Calculated properties

F<sub>4</sub>LiO<sub>2</sub>Re in No. 113, conduction electrons | HSE06 + SOC (remark: The electrons are so heavy that they may hop rather than move in bands, which the calculation assumes) | largest ratio of power factor to scattering time at 300 K 8.1 ×10¹⁰ W/(m K² s) | largest ratio of power factor to scattering time at 600 K 9.6 ×10¹⁰ W/(m K² s) | largest ratio of power factor to scattering time at 900 K 9.5 ×10¹⁰ W/(m K² s)
BaInSn<sub>2</sub>Zn in No. 119 | DFT (r2SCAN) | ε<sub>1</sub> at 633 nm -1.1 | imaginary dielectric function ε<sub>2</sub>(633 nm) 31
V5WAl2 in Pbam | DFT (r2SCAN) | vanadium 3d density of states at the Fermi energy per eV per vanadium atom 0.98 | tungsten 5d density of states at the Fermi energy per eV per tungsten atom 0.29 | aluminum 3p density of states at the Fermi energy per eV per aluminum atom 0.10
BaCrSe2 in P4/nmm | r²SCAN+rVV10 | mean Bader atomic volume of barium 28.1 Å^3 | mean Bader atomic volume of chromium 12.9 Å^3 | mean Bader atomic volume of selenium 33.9 Å^3
Cs2AgBiBr6 in Fm-3m, at 3 GPa | DFT-PBEsol | lowest zone-center optical phonon frequency (negative if imaginary) -28.56 1/cm | ⟨ε<sub>∞</sub>⟩ 5.944 | long-wavelength refractive index n<sub>∞</sub> averaged over polarisation directions 2.438 | Δn (n<sub>e</sub> − n<sub>o</sub>) 0.000
InSSiTe<sub>2</sub> in No. 5 | r²SCAN+D3(BJ) | lowest zone-center optical phonon frequency (negative if imaginary) 41.58 1/cm
In<sub>4</sub>S<sub>4</sub>SeTe in No. 44 | MACE-MPA-0+D3(BJ) (machine-learned potential) | lowest zone-center optical phonon frequency (negative if imaginary) 30.34 1/cm
TaIrCoCu in F-43m | vdW-DF2 (remark: doubtful: it includes the strain energy of another functional's geometry) | E<sub>form</sub> -0.17 eV/atom